Compound & Symmetry & Functional & Result \\
\hline
Ta$_3$Ni$_6$Si$_2$ & #229 & r2SCAN & unit-cell volume (Z = 4) 547.8 Å³; volume per atom 12.45 Å³ \\
YPtSb & Pnma & r2SCAN & conventional cell volume (12 atoms) 263.2 Å³ \\
NaMgHBr$_2$ & #10 & SevenNet-0+D3(BJ) (machine-learned potential) & conventional cell volume 101.1 Å³; number of atoms in the cell 5; volume per atom 20.23 Å³ \\
Hf$_2$ZrSSe$_5$ & #156 & vdW-DF-C09 & volume of the conventional unit cell (Z = 1) 218.2 Å³; volume per atom 24.25 Å³ \\